First-principles data

compound  symmetry  theory  result
MoCu3  P63/mmc  PBEsol  unit cell volume 100.3 Å³; number of atoms in the cell 8
V₂SiO₅  P1̄  r2SCAN  unit cell volume (Z = 4) 331.2 Å³